Simulation summary

| compound | symmetry | functional | result |
|---|---|---|---|
| HfNiGe2Si2 | F222 | SevenNet-0 (machine-learned potential) | unit cell volume (Z = 4) 373.2 Å³; volume per atom 15.55 Å³ |
| Zr2Ge | I4/mcm | optB86b-vdW | unit cell volume (12 atoms) 237.1 Å³ |